First-principles data

Within DFT-PBEsol, FeRh2Ge [Fm-3m] (on the lattice of FeCo2Ge) is found to have a mean Fermi velocity of 2.011 10⁵ m/s, a spin polarisation near the Fermi level of -81.59 % and a largest spin moment on one atom of 2.623 μB. AlCuRu2 [#123] was studied in AM05 (remark: doubtful), where its mean Fermi velocity equals 3.880 10⁵ m/s. Within HISS+SOC, AgPtIn2 [#123] (remark: doubtful) is found to have a mean Fermi velocity of 11.74 10⁵ m/s. Within MS2, CaBa3 [#225] (on the lattice of Ba3Sr) (remark: doubtful) is found to have a mean Fermi velocity of 1.889 10⁵ m/s. Within vdW-DF-cx, GaOsSr2 [#160] (remark: doubtful) is found to have a mean Fermi velocity of 3.362 10⁵ m/s. Sn2YAg [#123] (on the lattice of MgYSn2) was studied in hybrid DFT (HSE06) (remark: doubtful), where its mean Fermi velocity equals 7.660 10⁵ m/s. Within AM05, SrSbAs [P3m1] (remark: doubtful) is found to have a mean Fermi velocity of 6.060 10⁵ m/s.